At the r2SCAN+rVV10 level, P4S5 (No. 4) shows a hole mass (along b) of 3.2 m_e, a hole mass (at 16° from a) of 3.5 m_e and a hole mass (at 16° from the normal to the ab plane) of 4.7 m_e.
At the PBEsol level, a ruthenium substitutional on iron (RuFe) in UFe2P2 (No. 139) (1 in every 10 substituted) shows a lattice constant a of 3.776 Å, a lattice constant c of 9.261 Å, a mean distance from the doped site to its 4 nearest neighbours of 2.304 Å and a change in volume per atom of 1.553 %.
According to r2SCAN+rVV10, ZrSeS (P3m1) has a formation energy of -1.7 eV/atom.
At the HSE06 level, RbTl4F5 (I4/m) shows a theoretical band gap of 3.8 eV.
At the r2SCAN level, ThRu4P12 (Im-3) shows a theoretical least direct gap with spin-orbit coupling of 0.50 eV.
According to PET-OMat-S (machine-learned potential), RbGaGeBr6 (P312) has a volume of 37 Å³/atom.
At the r2SCAN level, the (101) Li2CuO2 surface (No. 71) (outermost layer half a layer of Cu, subsurface Li) shows an outer atoms move out from slab middle (Cu) of -0.59 Å.
According to r2SCAN, UFeGa (No. 189) has a states at the Fermi level per eV per atom of its element (U 6d) of 0.56, a states at the Fermi level per eV per atom of its element (U 5f) of 1.73, a states at the Fermi level per eV per atom of its element (Fe 3d) of 0.77, a states at the Fermi level per eV per atom of its element (Ga 4s) of 0.027 and a states at the Fermi level per eV per atom of its element (Ga 4p) of 0.29.